Calculated properties

PbAs₂O₆ (#162), (101̄1) slab by band alignment in G0W0 (on r2SCAN's bands) → E_vac − E_VBM at the G0W0 level 8.32 eV, surface G0W0 electron affinity 3.65 eV